1. tetragonal NiSrO3 (I4/mcm, No. 140): r2SCAN maximum magnetic moment on an individual atom 0.63 μ_B, magnetic polarization J 0.00 T, magnitude of the spin polarization at the Fermi level 100 %, FM stabilisation energy against the most favourable competing order 29 meV per magnetic atom
2. orthorhombic Ga2PbS4 (Cccm, No. 66): r2SCAN ρ_calc 4.78 g cm⁻³, E_compound − E_competing phases 17 meV atom⁻¹, energy of cohesion 3.70 eV/atom; vs expt.: Ga2PbS4 (orthorhombic, Fddd): density 4.915 g/cm³ (calculated from X-ray cell)
3. Cu4CdSeI4 (I-4m2): HSE06+D3 theoretical Eg^dir 1.74 eV, ρ_calc 6.07 g cm⁻³, E_compound − E_competing phases 36 meV atom⁻¹
4. orthorhombic SiGeO4 (Pnc2, No. 30), vanadium-on-Ge substitution, 1 in 4: HSE06 theoretical energy separation between the highest filled and lowest empty states 2.874 eV, total spin moment per cell 1 μ_B, max. atomic spin moment ms 0.983 μ_B
5. hexagonal Al2Cu3Sr (P6/mmm, No. 191): the learned potential PET-MAD, at its own relaxed structure and not DFT's volume V after geometry optimisation with a machine-learned force field 16.99 A^3/atom, formation energy ΔEf with structures relaxed and evaluated by a machine-learned interatomic potential -0.228 eV/atom, machine-learned force field energy above the hull of competing phases at MLFF-optimised geometries 64 meV atom⁻¹
6. Zn2GeSiAs4 (I-4): a fit to the RPA's screening (on r2SCAN's bands) inverse screening length 1.21 Å⁻¹
7. TiTaN2 (P-3m1): MACE-MPA-0 (machine-learned potential) E_form -1.25 eV/atom
8. rhombohedral Sb2Te3 (R-3m, No. 166), isolated sheet, 1 layer: PBE+D3(BJ) theoretical bandgap energy 0.76 eV; vs expt.: bulk Sb2Te3 (R-3m): band gap 0.3 eV (300 K)
9. Li2SnCl6 (P-31c): r2SCAN ρ_calc 2.86 g cm⁻³, E_compound − E_competing phases 16 meV atom⁻¹, energy of cohesion 3.13 eV/atom
10. orthorhombic Ir3Lu2Si5 (Ibam, No. 72): r2SCAN E_form -0.98 eV/atom
11. LaCu2 (P6/mmm): r2SCAN bulk modulus 72 GPa
12. trigonal NbHfC2 (P-3m1, No. 164): PBEsol (remark: without LO-TO splitting) highest Γ-point phonon frequency 638 cm^-1